Within DFT-r2SCAN, a kesterite copper magnesium tin selenide(112) slab (remark: may be polar) is found to have a surface energy of 0.48 J/m2.

Within DFT-r2SCAN, tetragonal FeNi4S4 [I-42m] is found to have a plasma frequency of 2.91 eV, a rms Fermi velocity of 2.85 ×10⁵ m/s, a resistivity times mean free path of 17.9 ×10⁻¹⁶ Ω m², a lowest plasma frequency of 2.80 eV, a highest plasma frequency of 2.96 eV and a resistivity times mean free path along best axis of 16.6 ×10⁻¹⁶ Ω m².

orthorhombic Na3EuC3O9 [Ama2] was studied in r2SCAN shifted to the HSE06 gap, where its onset of direct absorption at 1 per μm equals 2.84 eV, its computed onset above band gap equals 0.05 eV, its onset of direct absorption at 10 per μm equals 2.91 eV, its direct absorption at 589 nm equals 0.00 per μm and its efficiency of an ideal solar cell 0.5 μm thick by direct absorption equals 6.2 %.

Within DFT-r2SCAN, tetragonal Sn4Cu3RhLa2 [P-4m2] is found to have a resistivity times mean free path along worst axis of 25.7 ×10⁻¹⁶ Ω m².

Within DD-RSH-CAM, tetragonal Al4PAs3 [I-42m] is found to have a computed widest gap near the Fermi level of 2.195 eV and a computed gap between filled and empty levels of 2.195 eV.

Within DFT-PBEsol, tetragonal AlZn6Ta [P4/mmm] is found to have a density of states within about 0.2 eV of the Fermi level of 0.371 states/eV per atom, a shear modulus (Hill average) of 58.27 GPa, a Young's modulus (Hill average) of 149.1 GPa, an elastic constant C11 of 174.5 GPa, an elastic constant C12 of 92.81 GPa and an elastic constant C13 of 81.14 GPa.

KNa2P [Pmmn] was studied in r2SCAN+rVV10, where its nearest neighbours (Na–P) equals 2.91 Å and its nearest neighbours (K–Na) equals 3.43 Å.

Within DFT-r2SCAN, triclinic InZn3AgS5 [P1] is found to have an electron mass (at 6° from a) of 0.18 m_e and an electron mass (across that direction) of 0.21 m_e.